Calculated properties

GFN1-xTB (tight binding) run on trigonal TiPt2S2Se4 [P3m1] (remark: doubtful: it relaxed to a cell whose proportions differ from the given one's by over 8%) finished: volume of the conventional unit cell (9 atoms) = 160.9 Å³, volume per atom = 17.88 Å³
DFT (r2SCAN) run on Ni2In-type MnFeGe [P6_3/mmc] finished: cell volume (6 atoms) = 78.96 Å³